First-principles data

When a random substitutional alloy of La3Ir0.25Nb0.75O7 (space group Cmcm) is calculated with DFT (r2SCAN), the formation energy is -3.40 eV per atom.
When amorphous (SiO2)0.526(MgO)0.421(Li2O)0.053 is calculated with r2SCAN+rVV10 (remark: a learned potential made the glass; this method failed its lab check; its conductivities tend to be low), the Allen-Feldman thermal conductivity at 600 K is 1.24 W/m·K.
When CsMoH2Br8 (space group P-1) is calculated with r2SCAN+U+rVV10, the normalized first moment of the occupied Br 4p projected density of states about the VBM is -1.67 eV.
We ran r2SCAN+rVV10 on C7H6ClFO3S (space group P21/c) and found that its S 3p PDOS per atom integrated over occupied states is 1.4, its normalized first moment of the occupied S 3p projected density of states about the VBM is -6.85 eV, its Cl 3p PDOS per atom integrated over occupied states is 5.0, its normalized first moment of the occupied Cl 3p projected density of states about the VBM is -2.83 eV, its F 2p PDOS per atom integrated over occupied states is 5.3 and its normalized first moment of the occupied F 2p projected density of states about the VBM is -5.54 eV.
We ran DFT (r2SCAN) on a neutral palladium monovacancy (V_Pd) (site 2 of 3) in Fe4PtPd3 (space group Pmma) (32-atom host supercell) and found that its density of states N(E) averaged over approximately E_F ± 0.4 eV is 0.697 states/eV per atom, its spin polarization ratio near the Fermi energy is -63.29 %, its total magnetic moment per cell is 55.56 μB and its largest local magnetic moment (spin contribution) is 3.316 μB.
When Sr3MnN4 (space group P1) is calculated with DFT (r2SCAN), the mean Sr Bader volume is 17.9 Å3, the mean Mn Bader volume is 8.1 Å3 and the mean N Bader volume is 17.5 Å3.
When Ti6Cr6SnGe5 (space group P-6) is calculated with DFT (r2SCAN), the bulk modulus B_0 is 114 GPa.
When Li3PdCu3 (space group P63/m) is calculated with DFT (r2SCAN), the bulk modulus B_0 is 71 GPa.
When Ag2Bi2O2SeS (space group P4mm) is calculated with DFT (r2SCAN), the formation energy relative to the convex hull is 6 meV per atom, the E_coh per atom is 3.39 eV per atom, the ρ is 8.73 g/cm^3 and the energy of formation including the spin-orbit interaction is -0.598 eV per atom.
When Fd-3m LaNi2(111) grown on Pnma CoB(001) is calculated with r2SCAN+rVV10, the minimum atom–atom distance between film and substrate is 2.04 angstrom.
When PbZr3O4F6 (space group Fm-3m) is calculated with DFT (r2SCAN), the bulk modulus B_0 is 175 GPa.
When Rh2AgZn3 (space group Cmmm) is calculated with hybrid DFT (HSE06), the formation energy is -0.46 eV per atom.
We ran r2SCAN with HSE06 band edges on TiGe2 on β-Ga2O3(100) (remark: this method failed its lab check) and found that its electron injection barrier is 0.39 eV and its hole injection barrier is 3.80 eV.
We ran r2SCAN with HSE06 band edges on a nitrogen-for-oxygen substitution (N_O) in La2YRhO6 (space group P21/c) (atomic position 4e: 0.37, 0.21, 0.06) and found that its ZPL position for electron capture by a center of charge 0 is 2.05 eV, its lattice relaxation energy for electron capture by the 0 charge state is 0.72 eV, its mean phonon energy ħω for electron capture at q = 0 is 66 meV, its lower bound on the Huang–Rhys factor S for electron capture in charge state 0 is 10.9 and its PL peak position for radiative electron capture by the 0 charge state is 1.33 eV.
When Zn7Mn9S16 (space group P-4) is calculated with DFT (r2SCAN), the volume per atom is 20.6 Å^3/atom.
When CuMnO3 (space group P-1) (T/K = 300) is calculated with r2SCAN+U, the lattice thermal conductivity along the a axis within a single 100 nm grain is 9.4 W/m·K, the κ_L along b in a single 100 nm grain is 9.1 W/m·K and the intragranular κ_lat along the c axis (grain size 100 nm) is 8.5 W/m·K.
We ran DFT (r2SCAN) on Fe2Co5SiB2 (space group P4/mbm) and found that its magnetisation μ_0M is 1.31 T and its spin polarisation at the Fermi level is 22 %.
We ran DFT (r2SCAN) on Li3PS4 (lithium tetrathiophosphate) (space group I-42m) and found that its formation energy is -1.09 eV per atom.
When a carbon-for-oxygen substitution (C_O) in RbSmO2 (space group R-3m) (growth conditions most conducive to defect formation) is calculated with r2SCAN with HSE06 band edges (remark: further charges may be stable), the formation energy (charge -2, Fermi level at VBM) is 11.96 eV.
When Ba2CaAs2 (space group P21/c) is calculated with r2SCAN+rVV10, the elastic stiffness constant C11 is 50.5 GPa, the elastic stiffness constant C12 is 28.6 GPa, the elastic stiffness constant C13 is 19.8 GPa, the elastic stiffness constant C22 is 43.5 GPa, the elastic stiffness constant C23 is 24.9 GPa and the elastic stiffness constant C33 is 60.5 GPa.
When ZnAl4As4S (space group R3m) (under biaxial strain of +2.4% in the (0001) plane) is calculated with DFT (r2SCAN), the lowest ω_opt(Γ) (< 0 if imaginary) is 54.09 1/cm, the mean high-frequency relative permittivity is 7.792 and the direction-averaged n(0) is 2.791.
When Hf2SnF11 (space group Ibam) is calculated with DFT (r2SCAN), the spacing between the uppermost valence band and the next one of like spin is 0.00 eV.
We ran DFT (r2SCAN) on Sc3Ti2NbN6 (space group C2/m) and found that its worst-axis ρ_0λ is 12.1 ×10⁻¹⁶ Ω m².
When MgGa2 (space group P63/mmc) is calculated with DFT (r2SCAN) (remark: has imaginary modes), the maximum imaginary frequency in the phonon spectrum (given as negative) is -21 1/cm and the max. phonon frequency is 244 1/cm.